Computed values

r2SCAN+rVV10 gives K6Au2I3Cl in C2/m a mean Bader basin volume V_Bader of K of 22.3 Å^3, a mean Bader basin volume V_Bader of Au of 52.1 Å^3, a mean Bader basin volume V_Bader of I of 59.5 Å^3 and a mean Bader basin volume V_Bader of Cl of 42.3 Å^3.